Calculations on GeSSe (P3m1) with DFT-LDA yield a volume of the conventional unit cell of 120.2 Å³, a number of atoms in the cell of 6 and a volume per atom of 20.03 Å³.
With AM05, we obtain for rhombohedral NaLi2Rh3S6 (#148) a volume of the conventional unit cell (hexagonal axes) of 591.8 Å³ and a number of formula units Z of 3.
Calculations on Ba2Sr3CaS6 (C2/m) with r²SCAN+rVV10 yield a unit cell volume (Z = 2) of 679.9 Å³ and a volume per atom of 28.33 Å³.
Calculations on trigonal Hf2N2S (#164) with HSE06 hybrid DFT yield a conventional cell volume of 71.10 Å³, a number of formula units Z of 1 and a volume per atom of 14.22 Å³.